## Mg₂GaPN₄ in Pmn2₁, substitutional Si impurity at the Ga site (Si_Ga)
DD-RSH-CAM results
remark: further charges may be stable
transition level above valence band (+1/-1): 4.01 eV
transition level below conduction band (+1/-1): 0.90 eV

## CaCu₂O₄ in I4₁/a, substitutional F impurity at the O site (F_O)
HSE06 results
transition level above valence band (+1/0): 1.20 eV
transition level below conduction band (+1/0): 1.07 eV
transition level above valence band (0/-1): 1.61 eV
transition level below conduction band (0/-1): 0.65 eV

## MgO in Fm-3m, N on O's site next to Na on Mg's site
r2SCAN results
remark: N_O–Na_Mg(+4) may not be converged
transition level above valence band (+4/+3): -0.84 eV

## dimagnesium carbide in Fm3̄m, substitutional Er impurity at the Mg site (Er_Mg)
HSE06 results
remark: 4f levels left out
transition level above valence band (+1/0): 1.38 eV
transition level below conduction band (+1/0): 0.02 eV

## scheelite-type yttrium orthovanadate, substitutional N impurity at the O site (N_O)
HSE06 results
remark: further charges may be stable
transition level above valence band (+3/+2): 1.17 eV
transition level below conduction band (+3/+2): 3.23 eV
transition level above valence band (+2/+1): 1.63 eV
transition level below conduction band (+2/+1): 2.77 eV
transition level above valence band (+1/0): 2.01 eV
transition level below conduction band (+1/0): 2.39 eV

## C₉H₅CrNO₄ in P2₁/c, O monovacancy (V_O), 4e (0.45, 0.62, 0.05)
r2SCAN+rVV10 with HSE06 band edges results
transition level above valence band (+1/0): 0.23 eV
transition level below conduction band (+1/0): 2.46 eV
transition level above valence band (0/-1): 2.31 eV
transition level below conduction band (0/-1): 0.38 eV

## HfO2 in Pca21, Mg on Hf's site next to Si on Hf's site
HSE06 results
remark: some electrons of Mg_Hf–Si_Hf(-4) may be the host's own; Mg_Hf–Si_Hf(-4) may not be converged
transition level above valence band (-3/-4): 5.50 eV
transition level below conduction band (-3/-4): 0.59 eV

## Sc₆TeO₁₂ in R3̄, Te on the Sc site (Te_Sc)
r2SCAN with HSE06 band edges results
remark: further charges may be stable
transition level above valence band (+3/+1): 2.11 eV
transition level below conduction band (+3/+1): 3.29 eV

## M'-lutetium tantalate, substitutional Zr impurity at the Lu site (Zr_Lu)
HSE06 results
transition level above valence band (+1/0): 5.15 eV
transition level below conduction band (+1/0): 0.61 eV
transition level above valence band (0/-1): 5.37 eV
transition level below conduction band (0/-1): 0.38 eV

## β-GeSe2 in P21/c, O on Se's site, site 4e at 0.43 0.17 0.4
HSE06 results
remark: further charges may be stable
transition level above valence band (0/-2): 2.51 eV
transition level below conduction band (0/-2): 0.00 eV

## Mg₆SeS₅ in C2/m, substitutional N impurity at the Se site (N_Se)
HSE06 results
remark: further charges may be stable
transition level above valence band (0/-1): 0.34 eV
transition level below conduction band (0/-1): 3.20 eV

## SrCaMgSbAs in Cmc2₁, substitutional O impurity at the As site (O_As)
HSE06 results
transition level above valence band (+1/0): 1.18 eV
transition level below conduction band (+1/0): 0.38 eV
transition level above valence band (0/-1): 1.35 eV
transition level below conduction band (0/-1): 0.21 eV

## barium telluride in P6₃/mmc, H interstitial (Hᵢ)
HSE06 results
transition level above valence band (+1/-1): 0.80 eV
transition level below conduction band (+1/-1): 1.21 eV

## Sr3GaN3 in P63/m, La on Sr's site
HSE06 results
transition level above valence band (+1/0): 1.41 eV
transition level below conduction band (+1/0): 0.02 eV

## BaTeS3 in Pnma, Cl on S's site, site 4c at 0.13 0.25 0.56
r2SCAN+rVV10 with HSE06 band edges results
transition level above valence band (+1/0): 1.39 eV
transition level below conduction band (+1/0): 1.29 eV
transition level above valence band (0/-1): 1.68 eV
transition level below conduction band (0/-1): 1.00 eV

## Ag5(PO4)Se in P4/nmm, F on O's site
HSE06 results
transition level above valence band (+1/0): 1.33 eV
transition level below conduction band (+1/0): 0.02 eV

## Al11O15N in P1, N on Al's site, site 1a at 0.52 0.24 0.86
r2SCAN with HSE06 band edges results
remark: further charges may be stable
transition level above valence band (+2/+1): 0.58 eV
transition level below conduction band (+2/+1): 5.37 eV
transition level above valence band (+1/0): 1.09 eV
transition level below conduction band (+1/0): 4.86 eV
transition level above valence band (0/-1): 3.32 eV
transition level below conduction band (0/-1): 2.63 eV

## magnesium selenate in Cmcm, substitutional C impurity at the O site (C_O), 8g site at (0.25, 0.47, 0.25)
DD-RSH-CAM results
remark: further charges may be stable
transition level above valence band (+2/+1): 3.46 eV
transition level below conduction band (+2/+1): 4.61 eV
transition level above valence band (+1/0): 6.50 eV
transition level below conduction band (+1/0): 1.56 eV
transition level above valence band (0/-2): 7.77 eV
transition level below conduction band (0/-2): 0.29 eV

## L-antimony(III) oxyfluoride in Pnma, O on the F site (O_F)
HSE06 results
transition level above valence band (+1/-1): 1.00 eV
transition level below conduction band (+1/-1): 3.18 eV

## CsAg₅Te₃ in P4₂/mnm, substitutional Sr impurity at the Ag site (Sr_Ag), 4g site at (0.18, 0.82, 0)
HSE06 results
transition level above valence band (+1/0): 0.51 eV
transition level below conduction band (+1/0): 0.01 eV

## Li6Nb2O7 in P-1, O vacancy, site 2i at 0.0 0.48 0.23
r2SCAN with HSE06 band edges results
remark: further charges may be stable; By its imaginary polar vibration the perfect crystal would distort at 0 K, and these numbers are for the undistorted form
transition level above valence band (+2/0): 0.64 eV
transition level below conduction band (+2/0): 0.65 eV
transition level above valence band (0/-1): 1.03 eV
transition level below conduction band (0/-1): 0.26 eV

## rock-salt RbH in Fm-3m, Cd on Rb's site
DD-RSH-CAM results
transition level above valence band (+1/-1): 4.06 eV
transition level below conduction band (+1/-1): 1.67 eV

## SrMg₂S₃ in P3̄m1, substitutional Li impurity at the Sr site (Li_Sr)
HSE06 results
transition level above valence band (+1/-1): 0.67 eV
transition level below conduction band (+1/-1): 2.87 eV

## calcium oxide, substitutional La impurity at the Ca site (La_Ca)
r2SCAN with HSE06 band edges results
remark: further charges may be stable
transition level above valence band (+1/0): 5.27 eV
transition level below conduction band (+1/0): 0.04 eV

## ordered Sr₀.₂₅Ca₀.₇₅HfO₃ in Pm, substitutional Ce impurity at the Ca site (Ce_Ca), Wyckoff site 1b, x = 0.98, y = 0.5, z = 0.91
r2SCAN with HSE06 band edges results
transition level above valence band (+2/+1): 2.74 eV
transition level below conduction band (+2/+1): 3.33 eV
transition level above valence band (+1/0): 5.60 eV
transition level below conduction band (+1/0): 0.47 eV

## Zn₂GaO₂N in Cmc2₁, O on the N site (O_N)
HSE06 results
transition level above valence band (+1/0): 2.61 eV
transition level below conduction band (+1/0): 0.03 eV

## ordered Hf₀.₅Zr₀.₅O₂ in Pc, Ga–Ti complex (Ga_Hf–Ti_Hf), modeled as an ordered alloy
HSE06 results
remark: the host may rearrange around Ga_Hf–Ti_Hf(+1)
transition level above valence band (+1/0): 0.62 eV
transition level below conduction band (+1/0): 4.96 eV

## BiS2 in C2/m, F on S's site, site 4i at 0.16 0 0.84
DD-RSH-CAM results
transition level above valence band (+1/-1): 1.51 eV
transition level below conduction band (+1/-1): 0.15 eV

## K2ZrSi3O9 in P63/m, Al on Zr's site
HSE06 results
remark: further charges may be stable
transition level above valence band (0/-1): 1.29 eV
transition level below conduction band (0/-1): 5.39 eV

## 2H-YCuO₂, Cu interstitial (Cuᵢ)
DD-RSH-CAM results
remark: further charges may be stable
transition level above valence band (+1/0): 3.37 eV
transition level below conduction band (+1/0): 1.64 eV

## CaZn2As2 in P-3m1, interstitial Zn
HSE06 results
remark: further charges may be stable
transition level above valence band (+2/+1): 0.18 eV
transition level below conduction band (+2/+1): 1.10 eV
transition level above valence band (+1/0): 0.63 eV
transition level below conduction band (+1/0): 0.65 eV

## calcium selenogallate in Fddd, Se monovacancy (V_Se), 32h site at (0.0, 0.25, 0.66)
HSE06 results
remark: further charges may be stable
transition level above valence band (+2/0): 1.37 eV
transition level below conduction band (+2/0): 1.67 eV
transition level above valence band (0/-1): 2.41 eV
transition level below conduction band (0/-1): 0.62 eV
transition level above valence band (-1/-2): 2.50 eV
transition level below conduction band (-1/-2): 0.54 eV